## Sc₅SbTe₅ (C2/m, No. 12)
r²SCAN results
cell volume V (22 atoms): 603.7 Å³

## ZrSSe (P3m1, No. 156)
PET-OMat-S+D3(BJ) (machine-learned potential) results
cell volume V: 69.50 Å³
number of atoms in the cell: 3
volume per atom: 23.17 Å³

## TiSeS (P3̄m1, No. 164)
PBE+D3(BJ) results
cell volume V (Z = 2): 114.8 Å³

## NaKSe (P4/nmm, No. 129)
r²SCAN results
cell volume V (6 atoms): 188.5 Å³
volume per atom: 31.42 Å³

## ZnYAsO (P4/nmm, No. 129)
r2SCAN+rVV10 results
cell volume V (8 atoms): 135.8 Å³
volume per atom: 16.98 Å³

## GaSrBaGe (Amm2, No. 38)
HSE12s results
cell volume V (Z = 2): 262.8 Å³

## α-PbO2-type germanium(IV) oxide
SevenNet-0 (machine-learned potential) results
cell volume V (Z = 4): 114.1 Å³

## MnMo₇ (R3̄m, No. 166)
r²SCAN results
cell volume V (hexagonal axes): 740.6 Å³
number of formula units Z: 6

## calcium gallium sulfide (CaGa₂S₄) (I4̄, No. 82)
vdW-DF3-opt2 results
cell volume V: 314.0 Å³
number of atoms in the cell: 14

## TlZnBa (P6₃/mmc, No. 194)
r²SCAN results
cell volume V (6 atoms): 193.1 Å³

## Ge₂ZrTiO₆ (R3m, No. 160)
GGA-PBE results
cell volume V (hexagonal axes): 409.9 Å³
number of formula units Z: 3

## TaZnAl2 (I-4m2)
SevenNet-0 (machine-learned potential) results
cell volume V: 125.2 Å³
number of atoms in the cell: 8

## SbBN2 (Pmmn)
rev-vdW-DF2 results
cell volume V: 93.30 Å³
number of formula units Z: 2

## Nb3S4 (P63/m)
r²SCAN results
cell volume V (Z = 2): 272.9 Å³
volume per atom: 19.49 Å³

## dinickel germanide (Ni₂Ge) (P6̄2m, No. 189)
r²SCAN results
cell volume V (Z = 3): 105.5 Å³

## HgLiRbF₆ (P312, No. 149)
r2SCAN+SOC results
cell volume V (9 atoms): 155.3 Å³

## RhAlSe₃ (R3m, No. 160)
r2SCAN+rVV10 results
cell volume V (hexagonal axes): 328.5 Å³
number of atoms in the cell: 15
volume per atom: 21.90 Å³

## InLaLi₂ (P6₃/mmc, No. 194)
r²SCAN results
cell volume V: 188.6 Å³
number of atoms in the cell: 8
volume per atom: 23.58 Å³

## CsLuSSe (R3m)
GGA-PBEsol results
cell volume V (hexagonal axes, Z = 3): 341.7 Å³

## BaPtSe (P63/mmc)
GGA-PBEsol results
cell volume V (6 atoms): 149.3 Å³
volume per atom: 24.88 Å³

## Zr₅Sc₄ (P6/mmm, No. 191)
r²SCAN results
cell volume V (Z = 1): 211.2 Å³

## InHg₂AgSe₄ (I4̄2m, No. 121)
HSE results
cell volume V (16 atoms): 461.7 Å³
volume per atom: 28.86 Å³

## K₂SeS₄ (P1̄, No. 2)
HSE06+D3 results
cell volume V: 364.0 Å³
number of formula units Z: 2

## In₃Mg (Pm3̄m, No. 221)
GGA-PBE results
cell volume V (Z = 1): 101.3 Å³